Calculated properties

1. AuSn (space group P6/mmm, hexagonal): AM05 N(E) within ~0.2 eV of E_F 0.487 states/eV per atom
2. Ca2Ni7 (space group R-3m), (01-12) surface, ending in CaNi2 over 2 Ni and, on the other side, ending in Ni over 2 Ni: r²SCAN mean E_surf 1.62 J/m2, azimuthally averaged mean surface stress (tensile > 0) 1.7 N/m
3. Cs2MnI5 (space group P4/mmm, tetragonal): r²SCAN+U+rVV10 Fermi-level DOS projected onto Mn 3d orbitals (per eV per Mn atom) 0.19, Fermi-level DOS projected onto I 5p orbitals (per eV per I atom) 0.49
4. RbY3Pt8 (space group R3m): GGA-PBEsol average surface energy of the equilibrium crystal shape 1.22 J/m2, Wulff area ratio A_{hkl}/A_total for the dominant form 27 %, particle flatness (Wulff model) 1.28, degree of elongation of the equilibrium particle shape 1, particle sphericity from the Wulff construction 0.94, formation energy E_f of 5 nm NPs -0.643 eV atom⁻¹
5. beta-NaFeO2-type LGSe, T = 600 K: r²SCAN phononic part of the thermal conductivity for heat flow along the crystallographic a axis 3.3 W/m-K, lattice thermal conductivity along the b axis 3.1 W/m-K, lattice thermal conductivity κ_l in the c direction 3.7 W/m-K
6. Sc4PbC2S (space group P-6m2): r²SCAN Re ε_r at 633 nm wavelength 6.6, imaginary part of the dielectric constant at a wavelength of 633 nm 15
7. CsCl-type LiAg (space group Pm-3m): r²SCAN interband contribution to ε_2 at 3 eV 1.5, interband contribution to ε_2 at 5 eV 2.8
8. Zr3Al3C5(0001) on HfC(100): r²SCAN+rVV10 work per unit area to separate the interface into two free surfaces 2.17 J/m2, closest atomic contact across the interface 1.94 Å, contact potential difference V_CPD -1.47 eV
9. Mn3Cr3O8 (space group C2/m, monoclinic): r²SCAN+U stiffness coefficient c11 273 GPa, stiffness coefficient c12 139 GPa, stiffness coefficient c13 132 GPa, stiffness coefficient c22 269 GPa, stiffness coefficient c23 126 GPa, stiffness coefficient c33 288 GPa
10. AgAl5Se8 (space group P-42m), at 600 K: r²SCAN+rVV10 percentage ratio of third-order to harmonic forces under classical thermal sampling 25, percentage contribution of four-phonon processes to the scattering of heat-carrying phonons 27, percent of lattice heat conduction due to interband phonon tunneling 17
11. HfZrO4 (space group Pc), Si on Hf's site next to W on Hf's site, an ordered alloy: r²SCAN pairing energy (Si_Hf⁺ + W_Hf²⁺ -> (Si_Hf–W_Hf)³⁺, energy cost of separating the pair) 0.35 eV, pairing energy (Si_Hf⁰ + W_Hf²⁺ -> (Si_Hf–W_Hf)²⁺, energy cost of separating the pair) 0.71 eV, pairing energy (Si_Hf⁰ + W_Hf⁺ -> (Si_Hf–W_Hf)⁺, energy cost of separating the pair) 0.50 eV, pairing energy (Si_Hf⁰ + W_Hf⁰ -> (Si_Hf–W_Hf)⁰, energy cost of separating the pair) 0.09 eV, pairing energy (Si_Hf⁰ + W_Hf⁻ -> (Si_Hf–W_Hf)⁻, energy cost of separating the pair) 0.44 eV
12. HfTiIn2 (space group P4/mmm, tetragonal): r²SCAN ΔH_f -0.25 eV atom⁻¹
13. CsLiMnCl4 (space group P21/m, monoclinic): r²SCAN+U+rVV10 energy offset ΔE to the next same-spin valence band 0.27 eV
14. CuInMo2O8 (space group C2/c, monoclinic), n-type conduction: HSE06+SOC Seebeck coefficient S at T = 900 K and doping concentration 1e+18 cm⁻³ -601 μV K⁻¹, Seebeck coefficient S at T = 900 K and doping concentration 1e+19 cm⁻³ -543 μV K⁻¹, Seebeck coefficient S at T = 900 K and doping concentration 1e+20 cm⁻³ -347 μV K⁻¹, Seebeck coefficient S at T = 900 K and doping concentration 1e+21 cm⁻³ -154 μV K⁻¹
15. Ti5SnSb2 (space group I4/mcm, tetragonal): r²SCAN worst-axis ρ_0λ 32.1 ×10⁻¹⁶ Ω m², spin polarization of the current 7 %
16. Rb2Np2SnSe6 (space group C2/m, monoclinic): r²SCAN+rVV10 Np-site μ_spin magnitude (incl. SOC) 2.90 μ_B
17. Ag2BaSnS4(001)/Tl2PtCl6(100) heterointerface: r²SCAN+rVV10 with HSE06 band edges valence-band edge of Ag2BaSnS4 above that of Tl2PtCl6 1.90 eV, conduction-band edge of Ag2BaSnS4 above that of Tl2PtCl6 0.663 eV
18. Bi2Sn5S8 (space group P-3m1): r²SCAN+rVV10 (remark: has imaginary modes; may be too low, without LO-TO splitting) largest phonon frequency in the Brillouin zone 257 cm-1
19. Ba2SrCaS4 (space group Imma, orthorhombic): r²SCAN ΔH_f -2.41 eV atom⁻¹
20. Ta2MnRu3 (space group P4/mmm, tetragonal): r²SCAN worst-axis ρ_0λ 88.8 ×10⁻¹⁶ Ω m²
21. Ba12CaAg6 (space group Im-3, cubic): r²SCAN number of interstitial electrons per formula unit 0.53
22. Ca5Se4S (space group Immm), at 300 K: r²SCAN+rVV10 50% quantile of the κ_L-weighted phonon frequency distribution for a 100 nm grain size 95 cm-1, 90% quantile of the κ_L-weighted phonon frequency distribution for a 100 nm grain size 156 cm-1
23. Th3Bi4 (space group I-43d, cubic), T = 300 K: r²SCAN+rVV10 50% quantile of the κ_L-weighted phonon frequency distribution for a 100 nm grain size 48 cm-1, 90% quantile of the κ_L-weighted phonon frequency distribution for a 100 nm grain size 96 cm-1
24. TaPt2S5Te (space group Cm, monoclinic): r²SCAN+D3(BJ) N(E) within ~0.4 eV of E_F 0.239 states/eV per atom, Γ-point frequency of the computational cell's topmost phonon branch 389.3 cm-1